Crystal & Symmetry & Case & Theory & Remark & Result \\
\hline
BaF₂(111)/SrMg₂As₂(0001) interface & - & - & r2SCAN+rVV10 & - & work of separation 1.23 J/m²; shortest distance across 1.98 Å; interface dipole -1.49 eV \\
monoclinic Rb₂Al₂BiAsH₂ & Pm & -2.4% [010] uniaxial strain & r2SCAN meta-GGA & - & volume 25.7 Å³/atom \\
tetragonal V₂CoIr₂CuAl₂ & P-4m2 & - & r2SCAN meta-GGA & - & mean Bader basin volume (V) 9.3 Å³; mean Bader basin volume (Co) 13.2 Å³; mean Bader basin volume (Ir) 24.9 Å³; mean Bader basin volume (Cu) 12.9 Å³; mean Bader basin volume (Al) 5.2 Å³ \\
La2CuO4 & Cmce & - & SOGGA11 & - & density of states within about 0.4 eV of the Fermi level 0.157 states/eV per atom \\
ZrPb2 & Cmcm & - & MACE-MPA-0 (machine-learned potential) & - & formation energy -0.04 eV/atom \\
Sc4Bi2AsTe & Cmmm & - & DFT (PBEsol) & - & density of states within about 0.4 eV of the Fermi level 0.395 states/eV per atom; shear modulus (Hill average) 40.53 GPa; Young's modulus (Hill average) 102.3 GPa; highest zone-centre vibration of the computed cell 251.9 cm⁻¹; energy of mixing from Sc4Bi3Te and Sc4As3Te in the Cmmm structure 16.83 meV/atom; Poisson's ratio (Hill average) 0.262 \\
monoclinic Nb₅Ga & P2/m & - & r2SCAN meta-GGA & - & lowest optical phonon at the zone centre (negative if imaginary) 100.1 cm⁻¹ \\
trigonal Cu₂Co₇Ni & P3m1 & pressurized to 20 GPa & DFT (PBEsol) & - & lattice constant a 2.401 Å; lattice constant c 19.61 Å; density 10.15 g/cm³; mean distance to the nearest neighbour 2.364 Å; mean distance from the Cu site to its 12 nearest neighbours 2.427 Å \\
ottemannite ditin trisulfide & - & sulfur-site vacancy, Wyckoff position 4c at (0.28, 0.25, 0.71) & r2SCAN+rVV10 with HSE06 band edges & further charges may be stable & transition level above valence band (+2/0) 0.32 eV; transition level below conduction band (+2/0) 0.92 eV \\
monoclinic Mg₂GaAl & C2/m & - & r2SCAN meta-GGA & - & bulk modulus 57 GPa \\
triclinic K₃Os(SO₂)(CN)₄·H₂O & P-1 & - & r2SCAN+rVV10 & - & hole mass (normal to the ac plane) 39 m_e \\
Ta3C2 & R-3c & (10-11) surface, 4.5 Å film & MS-B86bl & - & density of states within about 0.2 eV of the Fermi level 0.568 states/eV per atom \\